r2SCAN meta-GGA predicts that InGa$_3$O$_6$ (P$\bar{1}$) has a total magnetic moment of 0.00 μB/formula unit.
r2SCAN meta-GGA gives La$_4$CoRu$_3$Si$_4$ (P$\bar{4}$m2) a net magnetic moment per formula unit of 0.00 μB.
r2SCAN meta-GGA gives SrCa3N6 (C2/m) a total spin moment of 0.00 μB/formula unit.
r2SCAN meta-GGA predicts that UPu$_2$N$_4$ (Pbam) has a magnetic moment per formula unit of 10.00 μB.
HSE06 hybrid DFT gives La$_3$YSc$_4$O$_{12}$ (Pm) a total spin moment per formula unit of 0.00 μB.
DFT (PBEsol) gives Mn3O4 (Fdd2) a magnetic moment per formula unit of 0.00 μB.
DFT (PBE) gives Ca3Co2Zn2P4 (P-3m1) a total spin moment of 0.00 μB/formula unit.
r2SCAN+rVV10 gives SbI (C2/m) a magnetic moment per formula unit of 0.00 μB.